First-principles data

r2SCAN meta-GGA gives Si2ON2 (Cmc21) a bulk/shear modulus ratio of 1.33, a v_l of 9.84 km/s, a transverse elastic wave velocity v_t of 6.03 km/s, a mean acoustic wave velocity of 6.65 km/s, a θ_Debye of 868 K and a κ_L,min of 2.3 W/m-K. r2SCAN meta-GGA predicts that La3Pd4Al4 (Immm) (remark: metallic, and in good metals electrons carry most of the heat) has a bulk/shear modulus ratio of 3.25, a v_l of 4.35 km/s, a transverse elastic wave velocity v_t of 2.03 km/s, a mean acoustic wave velocity of 2.29 km/s, a θ_Debye of 248 K and a κ_L,min of 0.62 W/m-K. r2SCAN meta-GGA gives TiPS (Immm) (remark: metallic, and in good metals electrons carry most of the heat) a bulk/shear modulus ratio of 1.37, a v_l of 7.91 km/s, a transverse elastic wave velocity v_t of 4.81 km/s, a mean acoustic wave velocity of 5.32 km/s, a θ_Debye of 636 K and a κ_L,min of 1.6 W/m-K. r2SCAN meta-GGA gives Sr₃MgZn₂ (#123) (remark: metallic, and in good metals electrons carry most of the heat) a bulk/shear modulus ratio of 1.52, a v_l of 3.57 km/s, a transverse elastic wave velocity v_t of 2.12 km/s, a mean acoustic wave velocity of 2.34 km/s, a θ_Debye of 221 K and a κ_L,min of 0.43 W/m-K.